First-principles data

compound & space group & method & result \\
\hline
AgZr$_{2}$S$_{4}$ & Fd-3m & r2SCAN & field gradient's asymmetry (S) 0.00; quadrupole coupling size (S) 3.93 MHz; highest NQR line (S) 1.97 MHz \\
Mg$_{2}$NiCr$_{3}$S$_{8}$ & R-3m & r2SCAN & field gradient's asymmetry (Cr) 0.30; quadrupole coupling size (Cr) 4.33 MHz; highest NQR line (Cr) 2.20 MHz \\
double perovskite Ba$_{2}$CaIrO$_{6}$ & - & r2SCAN & field gradient's asymmetry (O) 0.00; quadrupole coupling size (O) 4.06 MHz; highest NQR line (O) 1.22 MHz \\
RbTl2HgBr5 & I4/mcm & r2SCAN+rVV10 & field gradient's asymmetry (Rb) 0.00; field gradient Vzz (Tl) -8.70 ×10²¹ V/m² \\
CeAu4Si2 & Cmmm, #65 & r2SCAN & field gradient's asymmetry (Si) 0.24 \\
Ag$_{2}$ZnSbS$_{4}$ & I-4 & r2SCAN & field gradient's asymmetry (S) 0.37; quadrupole coupling size (S) 17.7 MHz; highest NQR line (S) 9.03 MHz \\
CH$_{2}$ClHgN$_{5}$ & P2$_{1}$/c & r2SCAN+rVV10 & field gradient's asymmetry (C) 0.61; field gradient Vzz (Cl) -4.50 ×10²¹ V/m²; field gradient's asymmetry (Cl) 0.77; quadrupole coupling size (Cl) 8.89 MHz; highest NQR line (Cl) 4.86 MHz \\
Li2CoI4 & I-42m & r2SCAN+U+rVV10 & field gradient's asymmetry (I) 0.48; quadrupole coupling size (I) 413 MHz; highest NQR line (I) 119 MHz \\